Within r2SCAN with the gap of HSE06, with independent particles, monoclinic VMoO5F [#7] (gap: HSE06, wavelength: 248, period: 100, width: 30, height: 150) is found to have a film n at 248 nm of 3.01 and a film extinction coefficient at 248 nm of 1.27.